{"compound": "Ti2Co3Zn", "space_group": "P4/mmm, #123", "method": "DFT (r2SCAN)", "elastic stiffness C11 [GPa]": 255, "elastic stiffness C12 [GPa]": 126, "elastic stiffness C13 [GPa]": 99.9, "elastic stiffness C33 [GPa]": 259, "elastic stiffness C44 [GPa]": 86.2, "elastic stiffness C66 [GPa]": 128}
{"compound": "Zn2MnO4", "space_group": "P4322, #95", "method": "r2SCAN+U", "elastic stiffness C11 [GPa]": 296, "elastic stiffness C12 [GPa]": 115, "elastic stiffness C13 [GPa]": 150, "elastic stiffness C33 [GPa]": 235, "elastic stiffness C44 [GPa]": 90.8, "elastic stiffness C66 [GPa]": 53.6}
{"compound": "MgCoNi", "space_group": "Amm2, #38", "method": "DFT (r2SCAN)", "elastic stiffness C44 [GPa]": 53.7, "elastic stiffness C55 [GPa]": 52.7, "elastic stiffness C66 [GPa]": 54.2}
{"compound": "CrSbS", "space_group": "P213, #198", "method": "DFT (r2SCAN)", "elastic stiffness C11 [GPa]": 171, "elastic stiffness C12 [GPa]": 36.7, "elastic stiffness C44 [GPa]": 47.5}
{"compound": "Mg2Pd5Au5", "space_group": "C2/m, #12", "method": "DFT (r2SCAN)", "elastic stiffness C11 [GPa]": 192, "elastic stiffness C12 [GPa]": 125, "elastic stiffness C13 [GPa]": 128, "elastic stiffness C22 [GPa]": 188, "elastic stiffness C23 [GPa]": 131, "elastic stiffness C33 [GPa]": 187}
{"compound": "CuMgSi2O6", "space_group": "C2/c, #15", "method": "DFT (r2SCAN)", "remark": "elastically unstable", "elastic stiffness C44 [GPa]": 86.2, "elastic stiffness C55 [GPa]": 69.2, "elastic stiffness C66 [GPa]": -4.6, "elastic stiffness C15 [GPa]": 53.5, "elastic stiffness C25 [GPa]": 33.5, "elastic stiffness C35 [GPa]": 45.4}
{"compound": "Cu3Au3Al2", "space_group": "Pmmm, #47", "method": "DFT (r2SCAN)", "elastic stiffness C11 [GPa]": 211, "elastic stiffness C12 [GPa]": 96.0, "elastic stiffness C13 [GPa]": 151, "elastic stiffness C22 [GPa]": 208, "elastic stiffness C23 [GPa]": 148, "elastic stiffness C33 [GPa]": 159}
{"compound": "C11H12CoN2O4", "space_group": "P-1, #2", "method": "r2SCAN+rVV10", "elastic stiffness C45 [GPa]": -1.3, "elastic stiffness C46 [GPa]": 0.6, "elastic stiffness C56 [GPa]": -5.1}